DFT results

At the r2SCAN+U level, monoclinic CaLa₂FeO₆ (calcium lanthanum iron oxide) in No. 12 shows a total magnetic moment per formula unit of 0.00 μB. At the GGA-PBEsol level, Na2SnBi in P4/mmm shows a total magnetic moment per formula unit of 0.00 μB. According to r2SCAN+U, hexagonal KNiMnSbO₆ in No. 182 (remark: the magnetic order is undecided) has a total magnetic moment per formula unit of 0.00 μB. According to GGA-PBEsol, tetragonal Sr₅Ge₂Bi in No. 140 has a total magnetic moment per formula unit of 0.00 μB.